As2Cu3Y (P-3m1) by PET-MAD-S 1.6 (machine-learned potential) -> ΔEf -0.6 eV/atom
sodium dihydrogen phosphide (C2/c) by r2SCAN -> shortest P–H bond length 1.43 Å, shortest Na–H bond length 2.66 Å
ordered Ba1.5Sr0.5ZnWO6 (R3m), nitrogen on the oxygen site (N_O), site 9b at 0.17 0.83 0.08, in the growth that favours it most by r²SCAN with HSE06 band edges -> energy of formation for net charge +3 with the electron chemical potential at the VBM -1.83 eV, energy of formation for net charge 0 with the electron chemical potential at the VBM 2.67 eV, energy of formation for net charge -1 with the electron chemical potential at the VBM 4.29 eV
zinc selenite (Pnma), chlorine on the oxygen site (Cl_O), site 8d at 0.19 0.08 0.37 by r²SCAN with HSE06 band edges -> E(0/+) - E_VBM 3.02 eV, E_CBM - E(0/+) 2.15 eV, E(-/0) - E_VBM 3.80 eV, E_CBM - E(-/0) 1.37 eV
Cu2PdZn8 (Imm2) by r2SCAN -> Cu quadrupolar coupling constant CQ (absolute value) 7.60 MHz, max. NQR freq. (Cu) 4.20 MHz
amorphous Ge40As25S35 by r²SCAN+rVV10 (remark: a learned potential made the glass) -> specific heat capacity in the harmonic approximation at 500 K 0.410 J/g·K, specific heat capacity in the harmonic approximation at 600 K 0.414 J/g·K
NbO4Rh (P2/c), at 600 K by r2SCAN -> κph ∥ a 5.7 W/m·K, b-direction phonon thermal conductivity kph 5.1 W/m·K, lattice part of the thermal conductivity along c 8.9 W/m·K
potassium hexabromoselenate (P4/mnc) by r²SCAN+rVV10 -> pressure coefficient of the band gap dE_g/dP -99.6 meV/GPa, computed slope of Eg versus the natural logarithm of volume 1.81 eV, computed direct band gap deformation potential ∂Eg,dir/∂ln V 0.87 eV, inverse volume compressibility 18.1 GPa; vs measured: K2SeBr6 (Fm-3m): bulk modulus 16.7 GPa